At the r2SCAN+U level, triclinic Na2Ni7O14 (P-1) shows a bulk modulus of 68 GPa. At the r2SCAN+rVV10 level, monoclinic Ba3P4Sn2 (P21/c) shows a bulk modulus of 43 GPa. According to DFT (r2SCAN), monoclinic Mo6Ta2V (C2/m) has a bulk modulus of 250 GPa. According to DFT (r2SCAN), Ti8Bi2Te (C2/m) has a bulk modulus of 101 GPa.